Simulation summary

Mg3HgTe4 (space group P-43m) | r2SCAN+rVV10 | volume at 300 K 33.88 Å³/atom | density at 300 K 4.80 g/cm³ | static bulk modulus 40 GPa | bulk modulus at 0 K 39 GPa